DFT results

r2SCAN with spin–orbit coupling gives electrons in ZnIn2Se3S [P1] a highest power factor over relaxation time (300 K) of 1.6 ×10¹⁰ W/(m K² s), a highest power factor over relaxation time (600 K) of 4.3 ×10¹⁰ W/(m K² s) and a highest power factor over relaxation time (900 K) of 7.7 ×10¹⁰ W/(m K² s).

r2SCAN with spin–orbit coupling predicts that conduction-band electrons in Ba$_{3}$Sc$_{2}$F$_{12}$ [P4/mbm, #127] (remark: The electrons are so heavy that they may hop rather than move in bands, which the calculation assumes) has a highest power factor over relaxation time (300 K) of 3.3 ×10¹⁰ W/(m K² s), a highest power factor over relaxation time (600 K) of 3.4 ×10¹⁰ W/(m K² s) and a highest power factor over relaxation time (900 K) of 2.9 ×10¹⁰ W/(m K² s).

HSE06 predicts that electrons in SmBi2O4I [P4/mmm] has a highest power factor over relaxation time (300 K) of 2.3 ×10¹⁰ W/(m K² s), a highest power factor over relaxation time (600 K) of 6.3 ×10¹⁰ W/(m K² s) and a highest power factor over relaxation time (900 K) of 11 ×10¹⁰ W/(m K² s).

r2SCAN with spin–orbit coupling predicts that electrons in RbLaF4 [Pnma] (remark: The electrons are so heavy that they may hop rather than move in bands, which the calculation assumes) has a highest power factor over relaxation time (300 K) of 1.7 ×10¹⁰ W/(m K² s), a highest power factor over relaxation time (600 K) of 1.3 ×10¹⁰ W/(m K² s) and a highest power factor over relaxation time (900 K) of 1.1 ×10¹⁰ W/(m K² s).